Calculated properties

[r²SCAN-L] Cd3HgSSe3 in Pm: conduction-band effective mass = 0.06 m0
[r2SCAN meta-GGA] LiNbSSe in P-3m1: conduction-band effective mass = 0.65 m0
[r2SCAN meta-GGA] FrInO8S2 in C2/m: conduction-band effective mass = 0.66 m0
[r2SCAN meta-GGA] Cs4Be3O5 in C2/c: conduction-band effective mass = 0.45 m0
[DFT (PBEsol)] As4Ga6InP3 in R3m, +1% isotropic strain within the (0001) plane: conduction-band effective mass = 0.05 m0
[r2SCAN meta-GGA] O2Zr in Pbca: conduction-band effective mass = 1.00 m0
[r2SCAN meta-GGA] F2Mg in Imma: conduction-band effective mass = 0.68 m0
[DFT (PBEsol)] Al2BGa3P6 in Pmm2: conduction-band effective mass = 0.34 m0
[DFT-LDA] SnGe2N4 in Imma: conduction-band effective mass = 0.17 m0
[r2SCAN meta-GGA] NaYCr2O8 in I-4m2: conduction-band effective mass = 1.30 m0
[r²SCAN+rVV10] CdCsNpSe3 in Cmcm: conduction-band effective mass = 1.90 m0
[HSE06 hybrid DFT] ordered KAl0.5In0.5Sb in P21/m, (4,4) superlattice: conduction-band effective mass = 0.20 m0